CrScTeO6 (P-31c) was studied in r2SCAN+U, where its conventional cell volume (Z = 2) equals 201.4 Å³ and its volume per atom equals 11.19 Å³. Within MACE-MPA-0 (machine-learned potential), ZrHf3La4Ge4 (C2/m) is found to have a conventional cell volume of 610.2 Å³ and a number of formula units Z of 2. Mg4La3Sr (I4/mmm) was studied in DFT-r2SCAN, where its conventional cell volume (32 atoms) equals 1047 Å³. Within MACE-MPA-0+D3(BJ) (machine-learned potential), La2AsN (Imma) is found to have a conventional cell volume (32 atoms) of 742.7 Å³ and a volume per atom of 23.21 Å³. TaSTe (P-6m2) was studied in optB86b-vdW, where its conventional cell volume equals 134.8 Å³, its number of atoms in the cell equals 6 and its volume per atom equals 22.47 Å³. Within DFT-r2SCAN, AlRh4Sc3 (R-3m) is found to have a conventional cell volume (hexagonal axes) of 375.8 Å³ and a number of atoms in the cell of 24. Within r2SCAN+U, WIr2O6 (P-31m) is found to have a conventional cell volume (9 atoms) of 95.40 Å³ and a volume per atom of 10.60 Å³. Within r2SCAN+rVV10, GaCsAsH (P3m1) is found to have a conventional cell volume of 96.16 Å³ and a number of atoms in the cell of 4. Within DFT-r2SCAN, Tl4Hg2SeTe (P2/m) is found to have a conventional cell volume of 263.8 Å³ and a number of formula units Z of 1. NiAs-type MnSe was studied in DFT-r2SCAN, where its conventional cell volume (Z = 2) equals 78.86 Å³. B2 TiNi (Pm-3m) was studied in vdW-DF-cx, where its conventional cell volume (Z = 1) equals 26.32 Å³ and its volume per atom equals 13.16 Å³. Within SevenNet-0 (machine-learned potential), TiPbSc2O6 (R3) is found to have a conventional cell volume (hexagonal axes, 30 atoms) of 383.6 Å³ and a volume per atom of 12.79 Å³. Within MS1, Pb2OFBr (Cmme) is found to have a conventional cell volume of 451.0 Å³ and a number of formula units Z of 4. Within r2SCAN+D3(BJ), MgV2O2F8 (C2/m) is found to have a conventional cell volume of 362.1 Å³, a number of atoms in the cell of 26 and a volume per atom of 13.93 Å³. Ir7Ni (Fm-3m) was studied in PET-OMat-S (machine-learned potential), where its conventional cell volume (Z = 4) equals 453.5 Å³. Within DFT-r2SCAN, BaSiN2 (Cmce) is found to have a conventional cell volume (Z = 8) of 487.6 Å³. Within PET-OMAD-S (machine-learned potential), MoSiC2 (R3m) is found to have a conventional cell volume (hexagonal axes, 12 atoms) of 137.1 Å³ and a volume per atom of 11.43 Å³. ThAl8La7O24 (R32) was studied in DFT-r2SCAN, where its conventional cell volume (hexagonal axes) equals 1304 Å³, its number of formula units Z equals 3 and its volume per atom equals 10.87 Å³. K2Na2US4 (C2/m) was studied in r2SCAN+rVV10, where its conventional cell volume (18 atoms) equals 515.7 Å³. Within SevenNet-0+D3(BJ) (machine-learned potential), BaLi4P2 (R-3m) is found to have a conventional cell volume (hexagonal axes) of 386.5 Å³ and a number of formula units Z of 3. Within r2SCAN+D3(BJ)-ATM, ZnMgLi2Rb2Se4 (C222) is found to have a conventional cell volume (20 atoms) of 494.9 Å³. Ga6ZnAg (P4/mmm) was studied in DFT-HSE06, where its conventional cell volume (Z = 1) equals 142.8 Å³ and its volume per atom equals 17.85 Å³. NiTi4Hf2Sb (Pm) was studied in DFT-r2SCAN, where its conventional cell volume equals 140.6 Å³ and its number of atoms in the cell equals 8. Within vdW-DF-cx, La2SbTe (R3m) is found to have a conventional cell volume (hexagonal axes) of 405.5 Å³ and a number of atoms in the cell of 12.